SCAN gives GaAl2N2As [P21] a theoretical minimum vertical band gap of 2.655 eV.
r2SCAN shifted to the HSE06 gap gives KCuO2 [Cmcm, no. 63] a threshold energy for direct absorption of 1 per micrometer of 3.54 eV, a theoretical blueshift of the absorption onset from the bandgap of 0.56 eV, a threshold energy for direct absorption of 10 per micrometer of 4.33 eV, an α at 589 nm (direct transitions only) of 0.00 per μm and an ideal solar cell efficiency for a 0.5 μm thick absorber with direct absorption only of 0.9 %.
DFT-r2SCAN predicts that Sr15Ta8MoO24N8 [P1, no. 1] has a theoretical Eg of 0.74 eV.
DFT-r2SCAN gives the (201) surface of KEuPdO3 [C2/m] (ending in O over Eu, from the bulk band edges) a surface electron affinity χ of 3.87 eV.
DFT-r2SCAN gives the (1-20) face of ZnGa3ON3 [P1, no. 1] a specific surface energy of 1.54 J/m2.
DFT-HSE06 gives the (110) face of Ta3Pt4 [I4/mmm, no. 139] (11.9 Å thick layer) (remark: doubtful: it includes the strain energy of another functional's geometry) a specific surface energy of 2.08 J/m2.
r2SCAN+rVV10 predicts that amorphous Sn52Ga24Zn24 oxide (remark: a learned potential made the glass) has a minimum thermal conductivity at room temperature (Cahill-Pohl model) of 1.0 W/m·K, a κ_min (Cahill-Pohl, high-T limit) of 1.1 W/m·K, a longitudinal speed of sound of 5.37 km s⁻¹ and a transverse acoustic velocity of 2.75 km s⁻¹.
DFT-r2SCAN gives FePd2Ag [P4/mmm, no. 123] a logarithmic derivative of the magnetic moment with respect to volume of 0.17 and a bulk modulus −V(∂P/∂V) of 149 GPa.
r2SCAN with spin–orbit coupling gives p-type carriers in C5H7O2Tl [Iba2, no. 45] (remark: The holes are so heavy that they may hop rather than move in bands, which the calculation assumes) a peak relaxation-time-normalized power factor at room temperature of 7.6 ×10¹⁰ W/(m K² s), a peak relaxation-time-normalized power factor at 600 K of 9.2 ×10¹⁰ W/(m K² s) and a peak relaxation-time-normalized power factor at 900 K of 9.0 ×10¹⁰ W/(m K² s).
DFT-r2SCAN predicts that Ca2PdZn [P4/mmm, no. 123] has a CIELAB lightness L* of 84, a CIELAB red-green coordinate a* of 1, a yellowness (b*) of 19 and a CIELAB chroma of 19.
DFT-r2SCAN predicts that Sr2Cu3Zn2 [C2/m, no. 12] has a reflectivity for light of wavelength 450 nm of 45 %, a reflectivity for light of wavelength 550 nm of 58 %, a reflectivity for light of wavelength 633 nm of 65 % and a reflectivity for light of wavelength 650 nm of 66 %.
DFT-HSE06 gives Ag2TeI4 [I4/m, no. 87] a theoretical direct gap Eg^dir of 2.37 eV, a theoretical fundamental gap including spin–orbit effects of 2.28 eV and a theoretical Eg^dir (with SOC) of 2.30 eV.
DD-RSH-CAM predicts that a Bi dopant on a Ga site (BiGa) in monoclinic Ga2O3 (on the 4i (0.34, 0, 0.19) site) (remark: further charges may be stable) has a ZPL energy for hole capture by the +1 charge state of 2.94 eV, a reorganisation energy λ for hole capture by a centre of charge +1 of 1.26 eV, a mean phonon energy ħω for hole capture at q = +1 of 70 meV, a lower-bound estimate of the Huang–Rhys parameter S for hole trapping in charge state +1 of 18.1, a classical activation energy for non-radiative capture of a hole by the defect with charge +1 of 0.56 eV and a peak emission energy Eem for hole capture at charge +1 (if radiative) of 1.68 eV.
mBEEF predicts that the (10-10) face of Fe3As [P63/mmc, no. 194] (8.7 Å thick layer) (remark: doubtful: it includes the strain energy of another functional's geometry) has a specific surface energy of 0.81 J/m2.
DFT-r2SCAN predicts that ScTi3Co4 [P4/mmm] has a logarithmic derivative of the magnetic moment with respect to volume of 1.78 and a bulk modulus −V(∂P/∂V) of 145 GPa.
DFT-r2SCAN gives TiNbMnCo [P4mm] a formation energy of -0.16 eV/atom.